Computed values

We ran DFT (r2SCAN) on TaMnFe$_{4}$ [#216] and found that its interband ε2 (0.5 eV) is 31, its interband ε2 (0.75 eV) is 58, its interband ε2 (1 eV) is 51, its interband ε2 (1.25 eV) is 42, its interband ε2 (1.5 eV) is 34 and its interband ε2 (2 eV) is 32. When La$_{3}$NiGa$_{5}$ [#189] is calculated with DFT (r2SCAN), the interband ε2 (0.5 eV) is 42, the interband ε2 (0.75 eV) is 38, the interband ε2 (1 eV) is 40, the interband ε2 (1.25 eV) is 31, the interband ε2 (1.5 eV) is 31 and the interband ε2 (2 eV) is 29. When V$_{5}$GaSi$_{2}$ [#140] is calculated with DFT (r2SCAN), the interband ε2 (0.5 eV) is 83, the interband ε2 (0.75 eV) is 60, the interband ε2 (1 eV) is 43, the interband ε2 (1.25 eV) is 32, the interband ε2 (1.5 eV) is 27 and the interband ε2 (2 eV) is 21. We ran DFT (r2SCAN) on SrAgZn$_{2}$ [#31] and found that its interband ε2 (3 eV) is 5.0 and its interband ε2 (5 eV) is 3.2. When Y$_{3}$Mg$_{3}$Rh$_{2}$Ag [#189] is calculated with DFT (r2SCAN), the interband ε2 (3 eV) is 10 and the interband ε2 (5 eV) is 4.0. We ran DFT (r2SCAN) on Sr$_{2}$Ag$_{2}$Ga [#12] and found that its interband ε2 (0.5 eV) is 76, its interband ε2 (0.75 eV) is 39, its interband ε2 (1 eV) is 30, its interband ε2 (1.25 eV) is 19, its interband ε2 (1.5 eV) is 17 and its interband ε2 (2 eV) is 13. We ran DFT (r2SCAN) on RhAgSn$_{4}$ [#140] and found that its interband ε2 (3 eV) is 20 and its interband ε2 (5 eV) is 7.5. We ran DFT (r2SCAN) on HfTiPt2 [Amm2] and found that its interband ε2 (3 eV) is 11 and its interband ε2 (5 eV) is 11. We ran DFT (r2SCAN) on Hf2Se3 [P21/m] and found that its interband ε2 (0.5 eV) is 38, its interband ε2 (0.75 eV) is 33, its interband ε2 (1 eV) is 30, its interband ε2 (1.25 eV) is 18, its interband ε2 (1.5 eV) is 8.3 and its interband ε2 (2 eV) is 3.9. When SrCu$_{5}$P$_{2}$ [#71] is calculated with DFT (r2SCAN), the interband ε2 (3 eV) is 10 and the interband ε2 (5 eV) is 7.4. We ran DFT (r2SCAN) on HfNiC [#189] and found that its interband ε2 (0.5 eV) is 53, its interband ε2 (0.75 eV) is 27, its interband ε2 (1 eV) is 22, its interband ε2 (1.25 eV) is 24, its interband ε2 (1.5 eV) is 23 and its interband ε2 (2 eV) is 13. We ran DFT (r2SCAN) on TaNb$_{9}$ [#123] and found that its interband ε2 (0.5 eV) is 13, its interband ε2 (0.75 eV) is 6.5, its interband ε2 (1 eV) is 7.5, its interband ε2 (1.25 eV) is 10, its interband ε2 (1.5 eV) is 13 and its interband ε2 (2 eV) is 16. When Ac$_{2}$Rh [#166] is calculated with r2SCAN+rVV10, the interband ε2 (3 eV) is 13 and the interband ε2 (5 eV) is 3.8. We ran DFT (r2SCAN) on MgRh$_{4}$ [#87] and found that its interband ε2 (0.5 eV) is 143, its interband ε2 (0.75 eV) is 100, its interband ε2 (1 eV) is 84, its interband ε2 (1.25 eV) is 73, its interband ε2 (1.5 eV) is 63 and its interband ε2 (2 eV) is 35. When Ba2BiMgO6 [Fm-3m] is calculated with DFT (r2SCAN), the interband ε2 (0.5 eV) is 9.2, the interband ε2 (0.75 eV) is 2.6, the interband ε2 (1 eV) is 2.0, the interband ε2 (1.25 eV) is 0.85, the interband ε2 (1.5 eV) is 0.78 and the interband ε2 (2 eV) is 0.10. When YIrAl$_{4}$ [#63] is calculated with DFT (r2SCAN), the interband ε2 (3 eV) is 16 and the interband ε2 (5 eV) is 7.8. We ran DFT (r2SCAN) on BaSr$_{2}$Al$_{4}$ [#71] and found that its interband ε2 (3 eV) is 8.7 and its interband ε2 (5 eV) is 4.5. We ran DFT (r2SCAN) on Ba4Pd3Zn [Pmm2] and found that its interband ε2 (0.5 eV) is 41, its interband ε2 (0.75 eV) is 21, its interband ε2 (1 eV) is 15, its interband ε2 (1.25 eV) is 17, its interband ε2 (1.5 eV) is 17 and its interband ε2 (2 eV) is 10. When AuZrTe$_{2}$ [#38] is calculated with r2SCAN+rVV10, the interband ε2 (0.5 eV) is 13, the interband ε2 (0.75 eV) is 12, the interband ε2 (1 eV) is 14, the interband ε2 (1.25 eV) is 13, the interband ε2 (1.5 eV) is 17 and the interband ε2 (2 eV) is 12. When Sc2Ni3Al5 [Cmc21] is calculated with DFT (r2SCAN), the interband ε2 (3 eV) is 12 and the interband ε2 (5 eV) is 8.6. We ran DFT (r2SCAN) on CaYIr$_{2}$Al [#44] and found that its interband ε2 (0.5 eV) is 31, its interband ε2 (0.75 eV) is 44, its interband ε2 (1 eV) is 28, its interband ε2 (1.25 eV) is 19, its interband ε2 (1.5 eV) is 19 and its interband ε2 (2 eV) is 14. When In5Ga [Cmmm] is calculated with DFT (r2SCAN), the interband ε2 (0.5 eV) is 77, the interband ε2 (0.75 eV) is 37, the interband ε2 (1 eV) is 40, the interband ε2 (1.25 eV) is 49, the interband ε2 (1.5 eV) is 30 and the interband ε2 (2 eV) is 17. When YScZn [#62] is calculated with DFT (r2SCAN), the interband ε2 (3 eV) is 13 and the interband ε2 (5 eV) is 5.3. When La2AuGa [P4/mmm] is calculated with DFT (r2SCAN), the interband ε2 (0.5 eV) is 35, the interband ε2 (0.75 eV) is 34, the interband ε2 (1 eV) is 37, the interband ε2 (1.25 eV) is 44, the interband ε2 (1.5 eV) is 31 and the interband ε2 (2 eV) is 19. We ran DFT (r2SCAN) on CoNiSb$_{4}$ [#10] and found that its interband ε2 (0.5 eV) is 18, its interband ε2 (0.75 eV) is 17, its interband ε2 (1 eV) is 21, its interband ε2 (1.25 eV) is 23, its interband ε2 (1.5 eV) is 24 and its interband ε2 (2 eV) is 33. When AlB2-type MgB$_{2}$ [#191] is calculated with DFT (r2SCAN), the interband ε2 (3 eV) is 4.3 and the interband ε2 (5 eV) is 5.0. We ran DFT (r2SCAN) on Fe4CoSi [P4/mmm] and found that its interband ε2 (0.5 eV) is 55, its interband ε2 (0.75 eV) is 44, its interband ε2 (1 eV) is 39, its interband ε2 (1.25 eV) is 38, its interband ε2 (1.5 eV) is 34 and its interband ε2 (2 eV) is 29. When C14 Laves phase YbCd$_{2}$ is calculated with DFT (r2SCAN), the interband ε2 (0.5 eV) is 116, the interband ε2 (0.75 eV) is 68, the interband ε2 (1 eV) is 44, the interband ε2 (1.25 eV) is 35, the interband ε2 (1.5 eV) is 27 and the interband ε2 (2 eV) is 14. When LaPdPtGa [#187] is calculated with DFT (r2SCAN), the interband ε2 (0.5 eV) is 92, the interband ε2 (0.75 eV) is 45, the interband ε2 (1 eV) is 35, the interband ε2 (1.25 eV) is 20, the interband ε2 (1.5 eV) is 11 and the interband ε2 (2 eV) is 7.7. We ran DFT (r2SCAN) on Sc$_{2}$MgAu$_{4}$In [#166] and found that its interband ε2 (3 eV) is 11 and its interband ε2 (5 eV) is 8.0. We ran DFT (r2SCAN) on MgPd$_{4}$Cu$_{3}$ [#123] and found that its interband ε2 (0.5 eV) is 7.6, its interband ε2 (0.75 eV) is 12, its interband ε2 (1 eV) is 23, its interband ε2 (1.25 eV) is 32, its interband ε2 (1.5 eV) is 31 and its interband ε2 (2 eV) is 19. When Ca$_{2}$Au$_{6}$Sn [#164] is calculated with DFT (r2SCAN), the interband ε2 (0.5 eV) is 50, the interband ε2 (0.75 eV) is 58, the interband ε2 (1 eV) is 48, the interband ε2 (1.25 eV) is 40, the interband ε2 (1.5 eV) is 29 and the interband ε2 (2 eV) is 16.